Computed values

## Zr$_2$FeGa$_3$ (No. 194)
r²SCAN results
n(Ga 4p) per atom summed over filled states: 2.4
centre of gravity of the occupied Ga 4p states with respect to the Fermi energy: -3.55 eV

## AgAuGa2Se4 (Aem2)
GGA-PBEsol results
mean atomic volume: 24.6 Å^3/atom